DFT results

formula & space group & system & functional & result \\
\hline
Ag2AlBS4 & I-4, No. 82 & - & HSE06 & computed band gap 3.23 eV \\
InP & - & migration of the calcium interstitial, zinc-blende, q=+2 & RPA+ on r²SCAN's orbitals & migration barrier (in all three dimensions) 1.35 eV \\
ZrIrGe & Pnma, No. 62 & - & r2SCAN & absorption of a small sphere in water (400 to 700 nm) 11 μm²/μm³; absorption of a small sphere in water (700 to 1350 nm) 3.5 μm²/μm³ \\
ordered Rb1.5Li1.5As & R-3m, No. 166 & - & r²SCAN+rVV10 shifted to the HSE06 gap & refractive index at 589 nm (across c) 2.92; refractive index at 589 nm (along c) 2.84 \\
BaIn2Pb2Sb2 & R-3m, No. 166 & - & r2SCAN & density 6.47 g/cm³; energy above competing phases 70 meV/atom; cohesive energy 2.91 eV/atom; states at Fermi level 0.03 per eV per atom \\
NaLaGa4 & P-6m2, No. 187 & - & r2SCAN & colour CIELAB (L*) 83; colour CIELAB (a*) 2; colour CIELAB (b*) 0.00; colour CIELAB (C*) 2 \\
MgCd7Se6Te2 & C2, No. 5 & neutral antisite cadmium on the tellurium sublattice (Cd_Te), 32-atom cell, from the pure elements & r2SCAN & formation energy 2.95 eV \\
Cs4SrMg3F12 & R-3m, No. 166 & - & r2SCAN & computed band gap 7.72 eV \\
Hf3TiSi4O16 & P-4m2, No. 115 & - & HSE06 & formation energy -3.19 eV/atom \\
Nb3VTe6 & P6_322, No. 182 & - & r²SCAN+rVV10 & net magnetic moment 0.21 μB/atom \\
Ba3AgZn2 & P4/mmm, No. 123 & - & r2SCAN & states at the Fermi level 1.02 per eV per atom \\
ScV2O6 & Cm, No. 8 & at 300 K & r²SCAN+U & lattice thermal conductivity 2.8 W/(m K); isotopically pure lattice thermal conductivity 2.8 W/(m K); lattice thermal conductivity in 100 nm grains 2.5 W/(m K); lattice thermal diffusivity 1.2 mm²/s; isochoric heat capacity 2.27 MJ/(m³ K); heat capacity weighted anharmonic linewidth percent of frequency 4.2 \\